Computed values

Compound; Space group; experimental value; Functional; Calculated widest DOS gap near the Fermi level EF [eV]; Calculated E_LUMO − E_HOMO [eV]
AlInN2; Cm; Al0.5In0.5N (alloy, wurtzite, P63mc): optical gap 2.56 eV (film, sputtered on sapphire, degenerate n-type 10^20-10^21 cm-3, Burstein-Moss shifted); PBE0@PBE; 2.929; 2.929
In3Ga2AlAs6; P3m1; -; r2SCAN; 0.288; 0.288